Simulation summary

According to r2SCAN+SOC, Lu₃HfPd₄ (No. 8) (remark: doubtful: it includes the strain energy of another functional's geometry) has an energy of mixing from LuPd and HfPd in the Cmcm structure of 11.49 meV/atom.